compound  symmetry  theory  bulk over shear modulus  longitudinal sound speed [km/s]  transverse sound speed [km/s]  mean sound speed [km/s]  Debye temperature [K]  minimum lattice thermal conductivity [W/(m K)]
EuSi2O2N2  P1, triclinic  DFT (r2SCAN)  1.70  6.50  3.74  4.15  527  1.4
Sr4HfO6  R-3c, rhombohedral  DFT (r2SCAN)  1.86  5.25  2.94  3.27  389  0.99